Computed values

[r2SCAN] CaMg3Rh (space group P2_1/m, no. 11): formation energy = -0.26 eV/atom
[r2SCAN] Ti2S3 (space group P-31c, no. 163): formation energy = -1.62 eV/atom
[PBEsol] ordered Hf1.5Ti0.5N2Se (space group Cm, no. 8): formation energy = -1.63 eV/atom
[SG4] HfTaIr2 (space group Pm, no. 6): formation energy = -0.72 eV/atom
[HSE06] Al2Te2O5(TeO3)2 (space group P1): formation energy = -1.57 eV/atom
[HSE06] LaTaP2 (space group R-3m, no. 166) (remark: doubtful: it includes the strain energy of another functional's geometry): formation energy = -1.18 eV/atom
[HSE06] InSiS3 (space group P-31m, no. 162): formation energy = -0.67 eV/atom
[PBEsol] Rh2NbGa (space group I4/mmm, no. 139): formation energy = -0.64 eV/atom
[r2SCAN+U] Rb2PbNpBr8 (space group P2/m, no. 10): formation energy = -1.59 eV/atom
[r2SCAN+U+rVV10] HgFeCl2 (space group C2/m, no. 12): formation energy = -0.85 eV/atom
[HSE06] Zr6CO5 (space group P4/mmm, no. 123) (remark: doubtful: it includes the strain energy of another functional's geometry): formation energy = -2.22 eV/atom
[PBEsol] KCaIrH6 (space group F-43m, no. 216): formation energy = -0.55 eV/atom
[r2SCAN+U] CeU2O6 (space group P-3m1, no. 164): formation energy = -3.73 eV/atom
[SevenNet-l3i5 (machine-learned potential)] CrCo2 (space group P6_3/mmc, no. 194): formation energy = 0.05 eV/atom
[r2SCAN+U] CrTi2O6 (space group P4_2/mnm, no. 136): formation energy = -2.84 eV/atom
[r2SCANh] Ba5(BO3)3F (space group Pnma, no. 62): formation energy = -3.16 eV/atom
[PBEsol] TiNbSb (space group Pnma): formation energy = -0.39 eV/atom
[r2SCAN] Pd5AgS (space group P4/mmm, no. 123): formation energy = -0.16 eV/atom
[r2SCAN] Ca2Ni3PdSb4 (space group P-4m2): formation energy = -0.59 eV/atom
[r2SCAN] YCd4O(BO3)3 (space group Cm, no. 8): formation energy = -2.25 eV/atom
[r2SCAN] Sc3Be2Si4 (space group C2/m, no. 12): formation energy = -0.63 eV/atom
[r2SCAN] Zr6Ta2O17 (space group Ima2, no. 46): formation energy = -3.55 eV/atom
[r2SCAN+rVV10] Ag2CuO(SeO3) (space group P2_1/m, no. 11): formation energy = -0.56 eV/atom
[r2SCAN+U] HoCu3Mn4O12 (space group Im-3, no. 204): formation energy = -1.87 eV/atom